DFT results

Task: estimate the HSE06 result for Ca<sub>8</sub>Ga<sub>12</sub>O<sub>25</sub>(O<sub>2</sub>) [R3m].
Answer: net magnetic moment 0.00 μB per formula unit

Task: estimate the HSE06 result for the sodium gallium oxide NaGa<sub>5</sub>O<sub>8</sub> [P4<sub>3</sub>32].
Answer: magnetic moment 0.00 μB per formula unit

Q: What does r2SCAN+rVV10 give for AgSb<sub>2</sub>Te<sub>4</sub> [R-3m]?
A: The net moment is 0.00 μB/formula unit.

Task: estimate the r²SCAN result for Mg<sub>12</sub>Pt<sub>9</sub>Zn<sub>4</sub> intermetallic [R-3m].
Answer: magnetic moment 0.00 μB/formula unit

Q: What does TPSS give for Ba2CoNiO5 [P4/mmm] (remark: another spin order may be lower)?
A: The total magnetic moment is 4.38 μB per formula unit.

Task: estimate the r²SCAN result for the nickel platinum silicide NiPt<sub>3</sub>Si<sub>4</sub> [Pmn2<sub>1</sub>].
Answer: net magnetic moment 0.00 μB per formula unit

Task: estimate the r2SCANh result for LiTiOF<sub>3</sub> [Pc].
Answer: total spin moment 0.00 μB per formula unit

Task: estimate the r²SCAN result for ScTi2N3 [I4/mmm].
Answer: net moment per formula unit 0.00 μB

Task: estimate the r²SCAN result for Sr<sub>8</sub>Zr<sub>6</sub>TaMoO<sub>24</sub> [P-1] (remark: the magnetic order is undecided).
Answer: total magnetic moment per formula unit 3.00 μB

Task: estimate the r²SCAN result for the calcium europium beryllium oxide CaEuBe<sub>3</sub>O<sub>5</sub> [P3] (remark: the magnetic order is undecided).
Answer: magnetic moment 7.0 μB per formula unit

Q: What does r²SCAN give for Fe<sub>2</sub>VGa intermetallic [Fm-3m]?
A: The magnetic moment is 0.00 μB/formula unit.

Q: What does r2SCAN+rVV10 give for BaPd2BiSb [P21/m]?
A: The magnetic moment is 0.00 μB/formula unit.

Q: What does r2SCAN+U give for Co<sub>2</sub>Ge<sub>3</sub>O<sub>8</sub> [Pmn2<sub>1</sub>] (remark: the magnetic order is undecided)?
A: The total spin moment is 0.00 μB per formula unit.

Q: What does r²SCAN give for orthorhombic yttrium orthoaluminate?
A: The magnetic moment is 0.00 μB per formula unit.

Q: What does r2SCAN+U give for Cu<sub>2</sub>AsO<sub>4</sub> [P-1]?
A: The total magnetic moment is 0.00 μB per formula unit.

Task: estimate the HSE06 result for GeMoN<sub>2</sub>S [P3m1].
Answer: total magnetic moment 0.00 μB per formula unit

Q: What does r2SCAN+rVV10 give for ZnBeBr7Cl [C2/c]?
A: The total magnetic moment is 0.00 μB per formula unit.

Q: What does r2SCAN+rVV10 give for GePH [P3m1]?
A: The total spin moment per formula unit is 0.00 μB.

Q: What does vdW-DF-cx give for CsSi3BP4 [P21/m]?
A: The net magnetisation per formula unit is 0.00 μB.

Q: What does r²SCAN give for the magnesium beryllium aluminum nitride Mg<sub>3</sub>Be<sub>12</sub>Al<sub>2</sub>N<sub>12</sub> [P-31m]?
A: The net moment per formula unit is 0.00 μB.

Q: What does r2SCAN+rVV10 give for TlSc(AsO4)2 [I-4m2]?
A: The total spin moment per formula unit is 0.00 μB.

Q: What does HSE06 give for Al<sub>4</sub>Si<sub>3</sub>O<sub>12</sub> [I-43d]?
A: The total magnetic moment is 0.00 μB/formula unit.

Q: What does r2SCAN+rVV10 give for Ti5Sn2S12 [P2/m]?
A: The net moment is 0.00 μB/formula unit.

Q: What does r²SCAN give for Zr<sub>7</sub>Pd<sub>13</sub> intermetallic [C2/m]?
A: The magnetic moment is 0.00 μB/formula unit.